Calculated properties

HfSr₂Te₄ (Pbam, orthorhombic) / SevenNet-l3i5+D3(BJ) (machine-learned potential) / unit-cell volume 471.6 Å³ / number of atoms in the cell 14
BeSiO₃ (R3̄, rhombohedral) / r2SCAN / volume of the conventional unit cell (hexagonal axes, Z = 6) 239.4 Å³
Ir₃AgNi (Cm, monoclinic) / r2SCAN / unit-cell volume (Z = 2) 141.7 Å³
scheelite calcium tungsten oxide / BLYP / conventional cell volume (24 atoms) 335.8 Å³ / volume per atom 13.99 Å³